La2Sc8AlInN12 (space group C2/m) was studied in PBEsol, where its unit cell volume equals 591.1 Å³ and its number of formula units Z equals 2.
Within PBEsol, Ga2PSb (space group Pmc21, #26) is found to have a unit cell volume of 191.7 Å³ and a number of formula units Z of 2.
Cd5S4Se (space group Cm, #8) was studied in PBEsol, where its unit cell volume equals 509.1 Å³ and its number of atoms in the cell equals 20.
Within PBEsol, LaAu4Pb3 (space group P4/mmm) is found to have a unit cell volume of 198.5 Å³ and a number of formula units Z of 1.
Within r2SCAN, LaPtGe2 (space group Cmcm) is found to have a unit cell volume of 339.1 Å³ and a number of atoms in the cell of 16.
CuFe2Zr2 (space group C2/c, #15) was studied in r2SCAN, where its unit cell volume (20 atoms) equals 308.2 Å³ and its volume per atom equals 15.41 Å³.
Within r2SCAN, Al3CaBa2Si3 (space group R32, #155) is found to have a unit cell volume (hexagonal axes) of 711.2 Å³ and a number of formula units Z of 3.
C3H2Cl3N3 (space group P21/c) was studied in r2SCAN+rVV10, where its unit cell volume equals 640.6 Å³, its number of formula units Z equals 4 and its volume per atom equals 14.56 Å³.
Within r2SCAN, AgIn2Ga2 (space group P4/mbm) is found to have a unit cell volume of 213.7 Å³ and a number of formula units Z of 2.
Within PBEsol, Ta3NaRb2O9 (space group P-3m1, #164) is found to have a unit cell volume of 191.7 Å³, a number of formula units Z of 1 and a volume per atom of 12.78 Å³.
Within PBE, rock-salt PbSe (space group Fm-3m) is found to have a unit cell volume of 239.8 Å³ and a number of atoms in the cell of 8.
Within r2SCAN+rVV10, TaSnS3Se (space group Pm) is found to have a unit cell volume (Z = 1) of 138.4 Å³ and a volume per atom of 23.06 Å³.
ZnTlLiF4 (space group P21/m, #11) was studied in r2SCAN, where its unit cell volume equals 205.4 Å³ and its number of formula units Z equals 2.
Within TM, LuYLa2O4Te2 (space group Amm2, #38) (remark: doubtful: the cell isn't fully relaxed) is found to have a unit cell volume of 400.8 Å³ and a number of atoms in the cell of 20.
Within PBE, Ta3Nb3C5N (space group Pm) is found to have a unit cell volume (Z = 1) of 144.3 Å³.
Within r2SCAN, H5As3O10 (triarsenic acid) (space group P1, #1) is found to have a unit cell volume (18 atoms) of 223.0 Å³ and a volume per atom of 12.39 Å³.
Within optB88-vdW, Re2C (space group P63/mmc) is found to have a unit cell volume of 70.44 Å³ and a number of atoms in the cell of 6.
PuKCO5 (space group P63/mmc, #194) was studied in MACE-MPA-0 (machine-learned potential), where its unit cell volume (Z = 2) equals 247.3 Å³.
ScYLa2 (space group Pmmm, #47) was studied in MS0 (remark: doubtful: it relaxed to a cell whose proportions differ from the given one's by over 8%), where its unit cell volume equals 129.8 Å³, its number of atoms in the cell equals 4 and its volume per atom equals 32.46 Å³.
TlNaS (space group P4/nmm) was studied in HSE06, where its unit cell volume (Z = 2) equals 154.9 Å³.
In15MnTe8S16 (space group Cm, #8) was studied in PBEsol, where its unit cell volume equals 2457 Å³, its number of formula units Z equals 2 and its volume per atom equals 30.71 Å³.
Within GAM, Ba2P (space group Pnnm) is found to have a unit cell volume of 284.0 Å³ and a number of atoms in the cell of 6.
BaTeF6 (space group C2/m, #12) was studied in HSE06 (remark: doubtful), where its unit cell volume equals 408.1 Å³, its number of atoms in the cell equals 16 and its volume per atom equals 25.50 Å³.
Within PBE, Zn3Hf (space group P63/mmc, #194) (remark: doubtful: the cell isn't fully relaxed) is found to have a unit cell volume (Z = 2) of 129.9 Å³.